First-principles data

According to PBEsol+DMFT at 600 K with a fixed double counting, Rh2NiSn (Fm-3m) has a magnetic ions' share of the states at the poorer edge of the gap by DMFT, taken as 0 if there is no gap or a wide band sets it of 0.00 % and an electronic heat capacity coefficient by DMFT of 34.8 mJ/(mol K²).
According to PBEsol+DMFT at 600 K with a fixed double counting, Hf2MoIn (P4/mmm) has a magnetic ions' share of the states at the poorer edge of the gap by DMFT, taken as 0 if there is no gap or a wide band sets it of 0.00 % and an electronic heat capacity coefficient by DMFT of 5.56 mJ/(mol K²).